First-principles data

With r²SCAN+rVV10, we obtain for a cubic MgAl2O4(100)/orthorhombic RuAs2(010) junction a shortest film–substrate distance of 1.93 Å.